According to GGA-PBEsol, cubic SnP₂ (Pa3̄) has a unit cell volume (12 atoms) of 249.4 Å³ and a volume per atom of 20.78 Å³. According to GGA-PBE, Bi2O2Te (I4/mmm) has a cell volume V (Z = 2) of 207.6 Å³.